Compound; Symmetry; System; Method; Result
beta-Ga2O3; C2/m; N on O's site next to S on O's site; r²SCAN; "minimum computed energy of the pair at 4.01 Å relative to the pair at its shortest separation (total charge -1) -0.07 eV; minimum computed energy of the pair at 4.41 Å relative to the pair at its shortest separation (total charge -1) 0.04 eV"
wurtzite GaN; P63mc; C on Ga's site next to O on N's site; r²SCAN; "minimum computed energy of the pair at 3.23 Å relative to the pair at its shortest separation (total charge +2) 1.00 eV; minimum computed energy of the pair at 3.73 Å relative to the pair at its shortest separation (total charge +2) 0.97 eV; minimum computed energy of the pair at 3.74 Å relative to the pair at its shortest separation (total charge +2) 0.99 eV; minimum computed energy of the pair at 4.54 Å relative to the pair at its shortest separation (total charge +2) 0.97 eV"